Crystal	Symmetry	System	Method	Remark	Result
K2Fe(SO4)2·6H2O	P21/c	(010) surface, ending in O over H, from the bulk band edges	r²SCAN+U	-	VBM depth below vacuum 5.0 eV
Ca1 Sc1 Zn4	F$\bar{4}$3m, cubic	-	DFT-r2SCAN	-	plasma energy 4.85 eV; RMS Fermi velocity 6.06 ×10⁵ m/s; resistivity–mean free path product (ρλ) 13.0 ×10⁻¹⁶ Ω m²
amorphous (In$_2$O$_3$)$_{0.739}$(ZnO)$_{0.261}$	-	-	r²SCAN+rVV10	a learned potential made the glass; this method failed its lab check; its conductivities tend to be low	AF thermal conductivity at 600 K 0.874 W/m·K
BiF3	P63/mmc	-	DFT-r2SCAN	-	r²SCAN bandgap excluding SOC 5.87 eV
Ag1 Ba2 Ni2	Immm, orthorhombic	-	DFT-r2SCAN	-	R at λ = 450 nm 52 %; R at λ = 550 nm 50 %; R at λ = 633 nm 49 %; R at λ = 650 nm 49 %
Ba2 Pt1 Si3	Fmmm, orthorhombic	-	DFT-r2SCAN	-	calculated band gap 0.0 eV
Co2 Ga1 Ir1	F$\bar{4}$3m, cubic	-	PBEsol+DMFT	-	largest local d moment surviving at long times in the paramagnet 1.813 Bohr magnetons; largest instantaneous d-shell moment m$_{inst}$ 1.991 Bohr magnetons
B2 Ce1 Fe3	Cmmm, orthorhombic	57Fe Mössbauer spectrum	DFT-r2SCAN	-	⟨δ⟩ relative to α-Fe -0.03 mm/s
FeNiSi	Pnma	double counting: fixed, bands: r2scan, kelvin: 600	r²SCAN+DMFT at 600 K with a fixed double counting, paramagnetic	-	band gap of the paramagnetic state from DMFT 0.0 eV; maximum persistent local moment μ$_{loc}$ (one Cartesian component, paramagnetic DMFT) 0.73 Bohr magnetons; largest single-axis instantaneous local moment from dynamical mean-field theory 1.82 Bohr magnetons
Ba2Ca(VO)2(PO4)4	Pc	-	DFT-r2SCAN	-	barium 5p occupation number per atom 6.0; mean energy of the filled barium 5p states measured from the valence band edge -10.09 eV; vanadium 3d occupation number per atom 2.9; mean energy of the filled vanadium 3d states measured from the valence band edge -3.90 eV; phosphorus 3p occupation number per atom 1.0; mean energy of the filled phosphorus 3p states measured from the valence band edge -4.81 eV
Co1 Fe1 Pd2	P4/mmm, tetragonal	-	DFT-r2SCAN	-	formation enthalpy -0.1 eV/atom
Bi1 Cu2 Pd5 Sr2	P4/mbm, tetragonal	-	DFT-r2SCAN	-	L* (CIELAB colour) 79; CIE a* 0.00; CIE 1976 b* coordinate 3; CIELAB chroma C* 3
C$_2$H$_5$KN$_3$O$_4$PS	P$\bar{1}$, triclinic	-	r²SCAN+rVV10 shifted to the HSE06 gap	-	direct absorption onset at α = 1 μm⁻¹ 5.63 eV; calculated onset energy in excess of the band gap E$_g$ 0.47 eV; direct absorption onset at α = 10 μm⁻¹ 6.39 eV; direct optical absorption coefficient α at λ = 589 nm 0.00 per μm; ideal solar conversion efficiency of a 0.5 micron thick PV cell without phonon-assisted absorption 0.0 %
C2 P1 V4	Cmcm, orthorhombic	spin-orbit: if heavy	r²SCAN with the coupling to phonons	-	Sommerfeld coefficient γ (r2SCAN, SOC-corrected where applicable) 16.12 mJ/(mol K²)
Al14 Mg3 O24	Cm, monoclinic	-	DFT-r2SCAN	-	average electron effective mass 0.41 m_0
Ag4 F7 Mg1	C2/m, monoclinic	-	DFT-HSE06	-	magnitude of the largest Ag magnetic moment within atomic spheres 0.21 Bohr magnetons
vanadium(III) oxyfluoride	P2$_1$, monoclinic	-	r²SCAN+U	-	vibrational free energy at 50 K 66 meV/atom; vibrational free energy at 100 K 65 meV/atom; vibrational free energy at 200 K 58 meV/atom; vibrational free energy at 298 K 44 meV/atom; vibrational free energy at 600 K -37 meV/atom; vibrational free energy at 1000 K -199 meV/atom
In4 Ni1 Rh1 Sc2	Amm2, orthorhombic	-	DFT-r2SCAN	-	scandium 3d occupation number per atom 1.7; band center ε_3d − E$_F$ of occupied Sc states -1.80 eV; nickel 3d occupation number per atom 8.9; band center ε_3d − E$_F$ of occupied Ni states -1.76 eV; rhodium 4d occupation number per atom 8.5; band center ε_4d − E$_F$ of occupied Rh states -2.41 eV
Mg3 Si3 Sr1	Cmcm, orthorhombic	-	DFT-r2SCAN	-	DOS at the Fermi level 0.15 per eV per atom
As1 Ba1 Bi1 F5 Pb1 Tl1	P3m1, trigonal	-	rev-vdW-DF2	-	calculated band gap 0.0 eV
Ba3 Ge16 Rh4	I4/mmm, tetragonal	-	DFT-r2SCAN	-	barium 5p occupation number per atom 6.0; band center ε_5p − E$_F$ of occupied Ba states -13.65 eV; rhodium 4d occupation number per atom 8.4; band center ε_4d − E$_F$ of occupied Rh states -2.96 eV; germanium 4s occupation number per atom 1.5; band center ε_4s − E$_F$ of occupied Ge states -8.37 eV
Co1 O8 Os2 Rb1	C2/m, monoclinic	189Os Mössbauer spectrum	DFT-r2SCAN	-	δ(Os) relative to the ¹⁸⁹Ir source -1.96 mm/s
Ir2 K1 O12 Sr3 Ta2	P4$_2$/n, tetragonal	-	DFT-r2SCAN	-	density ρ 8.20 g/cm3; energy relative to the most stable decomposition products 11 meV/atom; cohesive energy E$_c$ 6.06 eV/atom; electronic density of states at the Fermi level N(E$_F$) 0.27 per eV per atom
C$_8$H$_2$Mn$_2$O$_6$	R$\bar{3}$, rhombohedral	-	r²SCAN+rVV10	-	NN H–C separation 1.08 Å; NN C–O separation 1.26 Å; nearest-neighbour spacing d(C–C) 1.39 Å; NN Mn–O separation 2.05 Å